DFT results

When Rb4BrF3 (space group Pm-3m) is calculated with DFT-PBEsol, the conventional cell volume is 228.0 Å³, the number of atoms in the cell is 8 and the volume per atom is 28.49 Å³. When tetragonal TiAg2BeSe4 (space group I-4) is calculated with DFT-PBEsol, the conventional cell volume is 360.2 Å³ and the number of atoms in the cell is 16.